Calculated properties

Within r2SCAN+SOC, Ba₃In₂(AsO₄)₄ (P2₁/c, #14) is found to have a r²SCAN energy gap with spin-orbit interaction of 3.84 eV.
Within r2SCAN+rVV10, Au₂SnBi (Pmmn, #59) is found to have a K_0 of 93 GPa.
Within r²SCAN, chalcopyrite AgGaS₂ is found to have an electric field gradient (EFG) V_zz at silver nuclei of 5.43 ×10²¹ V/m², an Ag-site field-gradient asymmetry parameter of 0.00, an electric field gradient (EFG) V_zz at gallium nuclei of -0.112 ×10²¹ V/m², a Ga-site field-gradient asymmetry parameter of 0.00, a Ga NQCC (absolute value) of 0.461 MHz and a highest zero-field quadrupole resonance frequency of the Ga nuclei of 0.231 MHz.
C17H23NO4 (P1) was studied in r2SCAN+rVV10, where its C45 equals -0.1 GPa, its C46 equals 0.5 GPa and its C56 equals 0.2 GPa.
Ag3VSe3S (R3m) was studied in r2SCAN+SOC (remark: The undoped crystal's own electrons and holes change the coefficient by 10 μV/K or more up to 10¹⁸ per cm³ at 600 K and up to 10¹⁹ at 900 K, and the second set's often at heavier doping and lower temperature too. Those values hang on the gap, and on giving electrons and holes the same relaxation time. r2SCAN usually makes a gap too narrow. HSE06 gives these bands a gap of 1.53 eV), where its intrinsic Seebeck coefficient at 600 K equals 538 μV/K and its intrinsic Seebeck coefficient at 900 K equals 400 μV/K.
Within r2SCAN+SOC, Sc_Mo in beta-MoB₂ (1/8 substitution) is found to have a density of electronic states g(E) within roughly 0.4 eV on either side of the Fermi level of 0.239 states/eV per atom.
gillespite-type CaCrSi₄O₁₀ was studied in r2SCAN+U, where its net magnetic moment μ equals 0.00 μB per atom.
Cs6Br5Cl (C2/m) was studied in r2SCAN+rVV10, where its average atomic basin volume of cesium from Bader analysis equals 40.9 Å³, its average atomic basin volume of bromine from Bader analysis equals 48.3 Å³ and its average atomic basin volume of chlorine from Bader analysis equals 41.0 Å³.